Calculated properties

Q: What does r²SCAN+rVV10 give for Cmcm Pd3S(001) on R-3m Bi2GeTe4(0001)?
A: The minimum atom–atom distance between film and substrate is 2.58 Å.

Task: estimate the r²SCAN result for Ba4RhAsBrCl in P2/m.
Answer: V/N 36.0 Å^3/atom

Q: What does r²SCAN+rVV10 give for CsMgSbS3 in P21/m?
A: The mean Bader effective charge Q_B of Cs is 0.82 e, the mean Bader effective charge Q_B of Mg is 1.66 e, the mean Bader effective charge Q_B of Sb is 1.27 e and the mean Bader effective charge Q_B of S is -1.25 e.

Q: What does r²SCAN+rVV10 give for Rb3SrCe2S6 in C2/m?
A: The electric field gradient (EFG) V_zz at strontium nuclei is 3.79 ×10²¹ V/m², the (V_xx − V_yy)/V_zz at the Sr site is 0.08, the Sr NQCC (absolute value) is 27.9 MHz and the highest ν_NQR(Sr) is 4.65 MHz.

Q: What does r²SCAN give for Y4AsPS2 in P2/m (remark: metallic, and in good metals electrons carry most of the heat)?
A: The bulk-to-shear modulus ratio is 1.49, the longitudinal elastic wave velocity (v_l) is 5.93 km s⁻¹, the transverse wave speed c_T is 3.53 km s⁻¹, the average speed of sound is 3.91 km s⁻¹, the T_D is 412 K and the minimum lattice contribution to the thermal conductivity is 0.91 W/mK.

Q: What does r²SCAN+rVV10 with HSE06 band edges give for Fm-3m TaC(100) on R3m InGaZnO4(11-20) (remark: this method failed a lab check: a barrier's change between two metals on one substrate)?
A: The n-type SBH is -0.08 eV and the p-type SBH is 3.07 eV.

Task: estimate the r²SCANh result for strontium azide in Fddd (remark: of the electrons alone, at long wavelengths).
Answer: index of refraction 1.67 and Δn 0.350

Experimentally, NaB3O5 (P21/c) has a formation enthalpy of -2299.1 kJ/mol (monoclinic, 298 K).
Task: estimate the BEEF-vdW result for sodium triborate in P21/c.
Answer: enthalpy of formation -2.38 eV per atom

Task: estimate the r²SCAN+rVV10 result for TlCaSeI in R3m.
Answer: V/N 33.4 Å^3/atom

Q: What does r²SCAN give for AlSn4 in P2/c?
A: The resistivity–mean free path product along the worst axis is 14.7 ×10⁻¹⁶ Ω m².

Task: estimate the PET-OMat-S (machine-learned potential) result for VMnFeSn in F-43m.
Answer: bulk elastic modulus 200 GPa

Task: estimate the r²SCAN result for Sc2PdGa in Pmma.
Answer: elastic stiffness constant C11 169 GPa, elastic stiffness constant C12 70.7 GPa, elastic stiffness constant C13 76.2 GPa, elastic stiffness constant C22 133 GPa, elastic stiffness constant C23 80.3 GPa and elastic stiffness constant C33 136 GPa